Computed values

| Crystal | Space group | Case | Method | Remark | Result |
|---|---|---|---|---|---|
| Sc2CrC2 | C2/m | vanadium-for-Cr substitution, substituted fraction x = 1/6 | DFT-LDA | - | density of states N(E) averaged over approximately E_F ± 0.4 eV 0.631 states/eV per atom |
| double perovskite Ba2CaReO6 | Fm-3m | La-for-Ba substitution, substituted fraction x = 1/8 | HSE06 hybrid DFT | - | density of states N(E) averaged over approximately E_F ± 0.4 eV 0.329 states/eV per atom |
| CaPtIn5 | P4/mmm | Zn-for-Pt substitution, substituted fraction x = 1/4 | HSE06 hybrid DFT | - | density of states N(E) averaged over approximately E_F ± 0.4 eV 0.339 states/eV per atom |
| Sr3TiAl2O9 | P-3m1 | - | OFR2 | doubtful: the average over energy may be far from the value at the Fermi level itself, and can even change the other way | density of states N(E) averaged over approximately E_F ± 0.4 eV 0.552 states/eV per atom |
| ScPdCuSn | F-43m | Al-for-Sn substitution, substituted fraction x = 1/8 | DFT (PBEsol) | - | density of states N(E) averaged over approximately E_F ± 0.4 eV 0.393 states/eV per atom |
| Sr5Pt2Sn | Fmmm | Ni-for-Pt substitution, substituted fraction x = 1/8 | HSE06 hybrid DFT | - | density of states N(E) averaged over approximately E_F ± 0.4 eV 0.478 states/eV per atom |
| TiIrSi | Pnma | -0.5% uniaxial strain along [001] | DFT (PBEsol) | - | density of states N(E) averaged over approximately E_F ± 0.4 eV 0.638 states/eV per atom; E(ε) − E(0) 0.360 meV atom⁻¹; uniaxial normal stress (compression negative) -1.562 GPa |
| Pt2B | P63/mmc | - | HISS | - | density of states N(E) averaged over approximately E_F ± 0.4 eV 0.410 states/eV per atom |
| TiNb6C2N5 | Imm2 | - | DFT-LDA | - | density of states N(E) averaged over approximately E_F ± 0.4 eV 0.443 states/eV per atom |
| Zr2Si2TeSe | P4mm | In-for-Si substitution, substituted fraction x = 1/8 | TM | - | density of states N(E) averaged over approximately E_F ± 0.4 eV 0.250 states/eV per atom |
| In2TeSe | R-3m | P-for-Se substitution, doped with 14.3% phosphorus | HSE06 hybrid DFT | - | density of states N(E) averaged over approximately E_F ± 0.4 eV 0.380 states/eV per atom |
| La2AuIn8 | P4/mmm | Pd-for-Au substitution, substituted fraction x = 1/4 | r2SCAN+SOC | - | density of states N(E) averaged over approximately E_F ± 0.4 eV 0.417 states/eV per atom |
| Zr5Te3S | Cm | - | r2SCAN meta-GGA | - | density of states N(E) averaged over approximately E_F ± 0.4 eV 0.616 states/eV per atom; mixing energy relative to Zr5Te4 and Zr5S4 in the I4/m structure 13.43 meV atom⁻¹ |
| Fe4Co4SiGe3 | Cc | - | HSE06 hybrid DFT | - | density of states N(E) averaged over approximately E_F ± 0.4 eV 0.295 states/eV per atom; spin polarization near the Fermi level -23.37 %; highest spin magnetic moment among all atomic sites 3.011 Bohr magnetons |
| CaAuBi | Cmc21 | - | optB88-vdW | doubtful: the average over energy may be far from the value at the Fermi level itself, and can even change the other way | density of states N(E) averaged over approximately E_F ± 0.4 eV 0.231 states/eV per atom |
| ZrRu2SiGe | P4/mmm | 1:1 superlattice | DFT (PBEsol) | doubtful: the k-mesh, or the interpolation on it, may be too coarse | density of states N(E) averaged over approximately E_F ± 0.4 eV 0.498 states/eV per atom |